Simulation summary

When AlIrMgPt (F-43m) is calculated with GGA-PBEsol, the magnetic moment per formula unit is 0.00 μB.

When H₃HfTi (R3m) is calculated with r²SCAN, the magnetic moment per formula unit is 0.00 μB.

We ran r2SCAN+rVV10 on Bi₂Gd₄O (Pmmn) and found that its magnetic moment per formula unit is 0.00 μB.

When CrIr₂O₆ (P4₂/mnm) is calculated with r2SCAN+U, the magnetic moment per formula unit is 0.00 μB.

When BaGaGeH (P3m1) is calculated with r²SCAN, the magnetic moment per formula unit is 0.00 μB.

We ran r²SCAN on RbCd2Bi2 (P-3m1) and found that its magnetic moment per formula unit is 0.00 μB.

We ran GGA-PBEsol on ZnRe3N6 (P63/mcm) and found that its magnetic moment per formula unit is 0.00 μB.

When AgCo₃ (Pmmm) is calculated with GGA-PBE (remark: another spin order may be lower), the magnetic moment per formula unit is 5.01 μB.